Calculated properties

| crystal | symmetry | case | theory | onset of strong absorption (10 per μm) [eV] | reflectance at 589 nm [%] | refractive index at 589 nm | extinction coefficient at 589 nm | refractive index at 193 nm | extinction coefficient at 193 nm | experiment |
|---|---|---|---|---|---|---|---|---|---|---|
| Pb3Cl2Br4 | P-3m1 | - | LDA | 3.353 | 19.63 | 2.591 | 0.000 | 0.769 | 1.868 | - |
| Sn3P4 | P-43m | biaxially strained by +1.6% in the (111) plane | LDA | 1.415 | 48.47 | 4.714 | 1.985 | 0.930 | 2.442 | - |
| NaLi2AcP2 | P-3m1 | +1.6% uniaxial strain along [0001], other dimensions held | r²SCAN | 1.821 | 32.16 | 3.446 | 0.742 | 1.328 | 2.404 | - |
| Nb2TiCaO8 | I-4m2 | with the lattice vectors of CaZrNb2O8 | r²SCAN | 2.878 | 18.44 | 2.505 | 0.003 | 1.990 | 1.296 | - |
| PbZrO3 | R-3c | +4.5% shear strain between [1-100] and [0001] | revTPSS | 3.433 | 21.96 | 2.764 | 0.000 | 2.418 | 2.131 | unstrained PbZrO3 (Pbam): refractive index 2.2 (at 589 nm, greatest principal value) |
| Zn2BaSi2O7 | Cmcm | - | SCAN0 | 7.702 | 5.457 | 1.610 | 0.000 | 1.782 | 0.001 | - |
| Bi2TeO6 | Cmce | - | HSE06 | 4.067 | 15.48 | 2.297 | 0.000 | 2.684 | 1.240 | - |
| Cd5Mg3S7Te | Cm | - | r²SCAN | 3.525 | 18.02 | 2.473 | 0.063 | 2.316 | 1.367 | - |
| alpha-WNbLiO6 | - | - | HSE06 | 4.695 | 14.33 | 2.218 | 0.000 | 2.315 | 1.320 | - |
| In3Al2AsSb4 | Imm2 | - | HSE06 | 1.885 | 38.56 | 4.121 | 0.778 | 0.940 | 2.360 | - |
| orthorhombic MgSiN2 | Pna21 | at 2 GPa | HSE06 | 6.845 | 10.44 | 1.955 | 0.000 | 2.486 | 0.057 | - |
| NbCu3Se3Te | R3m | - | TASK | 2.344 | 28.89 | 3.324 | 0.034 | 1.932 | 1.454 | - |